We ran r²SCAN on La3SiO2N3 (Fmm2) and found that its C44 is 87.1 GPa, its C55 is 62.6 GPa and its C66 is 87.8 GPa.

We ran r2SCAN+rVV10 on RhSbSe4 (C2/m) and found that its C11 is 35.7 GPa, its C12 is 16.4 GPa, its C13 is 18.8 GPa, its C22 is 136 GPa, its C23 is 38.0 GPa and its C33 is 141 GPa.

We ran r2SCAN+rVV10 on Cs2GeSe3 (C2/m) and found that its C44 is 4.5 GPa, its C55 is 9.4 GPa, its C66 is 2.2 GPa, its C15 is 6.6 GPa, its C25 is 0.1 GPa and its C35 is -0.9 GPa.

When TaNb14Mo intermetallic (P4/mmm) is calculated with r²SCAN, the C11 is 260 GPa, the C12 is 141 GPa, the C13 is 142 GPa, the C33 is 259 GPa, the C44 is 9.9 GPa and the C66 is 7.8 GPa.